Calculated properties

orthorhombic MgIn2GeN4 [#31], temperature: 300, bands: hse06, carriers: holes, doping: 19
functional: AMSET without the carriers' screening of phonons (r2SCAN's bands fitted to HSE06's, with spin-orbit coupling)
AMSET hole drift mobility at T = 300 K: 28 cm2/V·s
AMSET hole mobility along the second-best axis at 300 K: 23 cm2/V·s
polar optical phonon (POP) fraction of intrinsic hole scattering at 300 K: 63 %
intrinsic hole–polar-phonon scattering rate at 300 K: 23.7 per ps
hole mobility at p = 10¹⁹ cm⁻³ and 300 K (AMSET): 13 cm2/V·s
p-type conductivity at p = 10¹⁹ cm⁻³ and 300 K (AMSET): 22 S/cm